At the PBEsol level, HfZr2CrN4 [C2] shows a formation energy from the elements of -1.52 eV/atom.
According to r2SCAN, Pd5Zn2In [Pbam, no. 55] has a real part ε1 of the complex permittivity for 633 nm light of -13 and an optical dielectric constant (imaginary part, 633 nm) of 19.